DFT results

| formula | space group | method | result |
|---|---|---|---|
| K2AcNpSe4 | P2/m | r²SCAN+rVV10 | shortest Np–Se distance 2.98 Å; shortest Ac–Se distance 3.09 Å; shortest K–Se distance 3.29 Å |
| HgPuV2O8 | C2/m | r²SCAN+U | shortest V–O distance 1.68 Å; shortest Hg–O distance 2.01 Å; shortest Pu–O distance 2.23 Å |
| FeRh2Ir8 | C2/m | r2SCAN | NN Ir–Ir separation 2.68 Å; shortest Fe–Ir distance 2.69 Å; shortest Rh–Ir distance 2.70 Å |
| Ba2Rh3PtSb4 | P-4m2 | r2SCAN | shortest Rh–Sb distance 2.67 Å; shortest Pt–Sb distance 2.70 Å; shortest Ba–Rh distance 3.53 Å |